Simulation summary

crystal	space group	theory	result
BaCrIO6	#149	r²SCAN	avg. spin mag. moment per Cr (own + induced) 3 μB
MnPdS4	#74	r²SCAN	avg. spin mag. moment per Mn (own + induced) 2.98 μB
MnRhSnO6	P42nm	r²SCAN	avg. spin mag. moment per Mn (own + induced) 2.89 μB; avg. spin mag. moment per Rh (own + induced) 0.90 μB
RbAcCuO3	C2/m	r²SCAN	avg. spin mag. moment per Cu (own + induced) 0.55 μB
Ba2CaNbO6	#225	r²SCAN	avg. spin mag. moment per O (own + induced) 0.17 μB
Rb2RhTe3O12	#166	r²SCAN	avg. spin mag. moment per Rh (own + induced) 0.96 μB
CdGaWO5	#15	r²SCAN+U	avg. spin mag. moment per W (own + induced) 1 μB
CoZrF6	#166	r²SCAN+U	avg. spin mag. moment per Co (own + induced) 3 μB